Computed values

Within DFT-r2SCAN, the (10-11) hexagonal Mg2Ga surface (P-62c) (outermost layer Mg, subsurface Mg and Ga and, on the other side, outermost layer Mg, subsurface Ga) is found to have a surface energy γ̄ (mean of top and bottom surfaces) of 0.80 J/m² and an average tensile surface stress (τ11 + τ22)/2 of 0.7 N/m.